| Formula | Symmetry | Case | Theory | Result |
|---|---|---|---|---|
| Ti4Ge2CN | P-3m1 | - | DFT (r2SCAN) | 3d orbital population per Ti atom (occupied states) 2.8; centre of gravity of the occupied Ti 3d states with respect to the Fermi energy -2.78 eV; 4s orbital population per Ge atom (occupied states) 1.5; centre of gravity of the occupied Ge 4s states with respect to the Fermi energy -8.95 eV; 4p orbital population per Ge atom (occupied states) 2.9; centre of gravity of the occupied Ge 4p states with respect to the Fermi energy -3.45 eV |
| SmLuSi | I4/mmm | lattice parameters set to SmScSi values | DFT (PBEsol) | magnetization M 2.00 μB/atom |